Calculated properties

compound & symmetry & case & theory & remark & result & measured \\
\hline
tetragonal Mg2ScSn & P4/mmm, tetragonal & under biaxial strain of +2.4% in the (001) plane & CHGNet 0.3.0 (machine-learned potential) & - & lowest zone-center optical phonon frequency (negative if imaginary) 61.75 1/cm & - \\
tetragonal MoNb2 (001) surface & I4/mmm, tetragonal & 4.9 Å slab & WC & - & electronic density of states near the Fermi level (within about 0.2 eV) 0.841 states/eV per atom & - \\
orthorhombic GaMnO5Sr2 & Fmmm, orthorhombic & - & r²SCAN+U & - & bulk modulus K 121 GPa & - \\
orthorhombic Al4BaS7 & Pmn21, orthorhombic & hole-type charge carriers & HSE06 + spin-orbit coupling & - & absolute Seebeck coefficient S(T = 300 K) at doping level N = 1e+18 cm⁻³ 614 uV/K; absolute Seebeck coefficient S(T = 300 K) at doping level N = 1e+19 cm⁻³ 415 uV/K; absolute Seebeck coefficient S(T = 300 K) at doping level N = 1e+20 cm⁻³ 218 uV/K; absolute Seebeck coefficient S(T = 300 K) at doping level N = 1e+21 cm⁻³ 46 uV/K & - \\
tetragonal Ni2ScTi (110) surface & P4/mmm, tetragonal & 8.5 Å slab & DFT (r2SCAN) & - & surface energy 1.50 J m⁻² & - \\
orthorhombic KO(111)/hexagonal CuI(10-10) interface & - & - & r²SCAN+rVV10 & - & W_sep 0.20 J m⁻²; shortest interatomic distance across the interface 3.14 Å; interface dipole -2.39 eV & - \\
Li3AsO4 & Pmn21 & holes & r²SCAN + spin-orbit coupling & - & maximum PF/τ at 300 K 10 ×10¹⁰ W/(m K² s); maximum PF/τ at 600 K 15 ×10¹⁰ W/(m K² s); maximum PF/τ at 900 K 15 ×10¹⁰ W/(m K² s) & - \\
Zn4P6ON12 & I-43m & - & DFT (r2SCAN) & - & band gap pressure coefficient 29.2 meV/GPa; calculated V(dE_g/dV) -4.94 eV; calculated hydrostatic deformation potential of the lowest direct gap (dE/d ln V) -4.20 eV; bulk modulus under hydrostatic loading 169 GPa & - \\
orthorhombic F3Fe2O & Amm2, orthorhombic & - & r²SCAN+U & - & V/N 11.6 Å3/atom & - \\
rhombohedral Cu3Mg2S4Te & R3m, rhombohedral & - & PET-OMat-S (machine-learned potential) & - & lowest zone-center optical phonon frequency (negative if imaginary) 20.87 1/cm & - \\
tetragonal Hf2IrRu & P4/mmm, tetragonal & - & DFT (r2SCAN) & - & resistivity–mean free path product along the worst axis 19.6 ×10⁻¹⁶ Ω m² & - \\
orthorhombic IrNbS4 & Pmn21, orthorhombic & electron carriers & HSE06 + spin-orbit coupling & - & absolute Seebeck coefficient S(T = 900 K) at doping level N = 1e+18 cm⁻³ -347 uV/K; absolute Seebeck coefficient S(T = 900 K) at doping level N = 1e+19 cm⁻³ -494 uV/K; absolute Seebeck coefficient S(T = 900 K) at doping level N = 1e+20 cm⁻³ -328 uV/K; absolute Seebeck coefficient S(T = 900 K) at doping level N = 1e+21 cm⁻³ -132 uV/K & - \\
Na2PtS2 & Cmc21 & - & DFT (r2SCAN) & - & per-axis rms displacement of Na atoms from equilibrium at 0 K 0.073 Å; per-axis rms displacement of Pt atoms from equilibrium at 0 K 0.032 Å; per-axis rms displacement of S atoms from equilibrium at 0 K 0.052 Å & - \\
Ho2SiO4S & Pbcm & - & DFT (r2SCAN) & - & centre wavenumber of the strongest Raman band 82 1/cm; mean ε∞ 4.30 & - \\
tetragonal BaFS2Y & P4/mmm, tetragonal & - & r²SCAN+rVV10 & - & Pugh's ratio B/G 1.76; P-wave velocity VP 5.39 km s⁻¹; transverse speed of sound 3.06 km s⁻¹; average elastic wave velocity vm 3.41 km s⁻¹; Debye characteristic temperature 349 K; minimum lattice thermal conductivity 0.76 W/mK & - \\
rhombohedral GaPSZn & R3m, rhombohedral & - & r²SCAN+rVV10 & - & V/N 20.2 Å3/atom & - \\
a-Si0.65La0.35O1.82 & - & - & r²SCAN+rVV10 & a learned potential made the glass; this method failed its lab check; its conductivities tend to be low & Allen-Feldman thermal conductivity at 100 K 0.348 W/mK; Allen-Feldman thermal conductivity at 150 K 0.459 W/mK; Allen-Feldman thermal conductivity at 200 K 0.536 W/mK; Allen-Feldman thermal conductivity at 250 K 0.592 W/mK; Allen-Feldman thermal conductivity at 400 K 0.692 W/mK; Allen-Feldman thermal conductivity at 500 K 0.728 W/mK & - \\
monoclinic CaPd2Sn2 & C2/m, monoclinic & - & DFT (r2SCAN) & - & Ca 3d contribution to N(EF) in states per eV per Ca atom 0.23; Pd 4d contribution to N(EF) in states per eV per Pd atom 0.17; Sn 5s contribution to N(EF) in states per eV per Sn atom 0.054; Sn 5p contribution to N(EF) in states per eV per Sn atom 0.37 & - \\
cubic CrPTe & P213, cubic & - & DFT (r2SCAN) & - & shear modulus G 61.2 GPa; Young's modulus of elasticity 148 GPa; Poisson's ratio (μ) 0.21; mass density 5.74 g/cm3; bulk modulus under hydrostatic loading 83.5 GPa; elastic anisotropy index Aᵁ 0.11 & - \\
La2GdMg3Ir2Pd & Amm2 & - & DFT (r2SCAN) & - & N(EF) including spin-orbit coupling 0.58 per eV per atom & - \\
Ca2PdGa3Al4 & P-4m2 & - & DFT (r2SCAN) & - & Ca 3d contribution to N(EF) in states per eV per Ca atom 0.27; Pd 4d contribution to N(EF) in states per eV per Pd atom 0.20; Ga 4s contribution to N(EF) in states per eV per Ga atom 0.020; Ga 4p contribution to N(EF) in states per eV per Ga atom 0.23; Al 3p contribution to N(EF) in states per eV per Al atom 0.22 & - \\
tetragonal AsSiTa & P4/nmm, tetragonal & hole-type charge carriers & HSE06 + spin-orbit coupling & - & absolute Seebeck coefficient S(T = 300 K) at doping level N = 1e+18 cm⁻³ 7 uV/K; absolute Seebeck coefficient S(T = 300 K) at doping level N = 1e+19 cm⁻³ 7 uV/K; absolute Seebeck coefficient S(T = 300 K) at doping level N = 1e+20 cm⁻³ 8 uV/K; absolute Seebeck coefficient S(T = 300 K) at doping level N = 1e+21 cm⁻³ 9 uV/K & - \\
Sc3Cu4Ge2 & P-62m & - & DFT (r2SCAN) & - & ωp 3.98 eV; rms band velocity at the Fermi level 4.62 ×10⁵ m/s; electrical resistivity times electron MFP 14.8 ×10⁻¹⁶ Ω m²; smallest principal plasma frequency 3.49 eV; maximum plasma frequency 4.80 eV; resistivity–mean free path product along the best axis 9.59 ×10⁻¹⁶ Ω m² & - \\
triclinic AlFeMn2O6 & P1, triclinic & - & r²SCAN+U & - & shear modulus G 82.0 GPa; Young's modulus of elasticity 216 GPa; Poisson's ratio (μ) 0.32; mass density 4.88 g/cm3; bulk modulus under hydrostatic loading 195 GPa; elastic anisotropy index Aᵁ 0.39 & - \\
tetragonal CuF6Rb2 & I4/mmm, tetragonal & - & DFT (r2SCAN) & - & DOS effective mass md* of the conduction band 5.8 mₑ; Nc at 300 K 3.5e+20 per cm³; energy separation to the next conduction band of the same spin 0.52 eV; hole DOS effective mass 28 mₑ; hole effective density of states (Nv) at 300 K 3.7e+21 per cm³; energy offset ΔE to the next same-spin valence band 0.72 eV & - \\
orthorhombic AsO16P2SbSc4 & Immm, orthorhombic & uniaxial strain ε = -1.2% along [010] & DFT (r2SCAN) & - & V/N 10.3 Å3/atom & - \\
orthorhombic Au2BiNa4P & Amm2, orthorhombic & - & r²SCAN shifted to the HSE06 gap & - & na(589 nm) 2.59; refractive index for 589 nm light polarised parallel to the b-axis 3.25; nc(589 nm) 4.84 & - \\
PbAu2Cl8 & I422 & - & r²SCAN+rVV10 & - & formation energy -0.75 eV/atom & - \\
tetragonal C12H36Cl2MoP4 & I-42m, tetragonal & - & r²SCAN+rVV10 & - & electric field gradient (EFG) Vzz at chlorine nuclei 9.91 ×10²¹ V/m²; electric field gradient asymmetry η at the chlorine nucleus 0.15; magnitude of the Cl quadrupole coupling constant 19.6 MHz; highest Cl NQR frequency 9.82 MHz & - \\
C6H4AgN3O3 & P-1 & - & hybrid DFT (HSE06) & - & calculated minimum direct band gap 3.37 eV; calculated energy gap including spin-orbit interaction 3.25 eV & - \\
orthorhombic BaCu2S2(001)/rhombohedral Ba2PCl(0001) interface & - & - & r²SCAN+rVV10 & - & shortest interatomic distance across the interface 2.32 Å & - \\
Cr3Si & Pm-3n & - & revTPSS & - & formation energy -0.39 eV/atom & formation enthalpy -30 kcal/mol (298 K) \\